First-principles data

Q: What does DFT (r2SCAN) give for TiCoPtCu (space group Pmmm)?
A: The energy above hull is 75 meV/atom, the cohesive energy is 5.18 eV/atom, the states at Fermi level is 0.27 per eV per atom, the unenhanced Sommerfeld coefficient is 2.52 mJ/(mol K²), the density is 11.67 g/cm³ and the formation energy with spin-orbit coupling is -0.435 eV/atom.